Calculated properties

formula, symmetry, functional, result
Ag2AuZn6, C2/c, r²SCAN, cell volume V 549.0 Å³; number of formula units Z 4
AgYOS, Pmm2, GGA-PBE, cell volume V (4 atoms) 75.86 Å³; volume per atom 18.96 Å³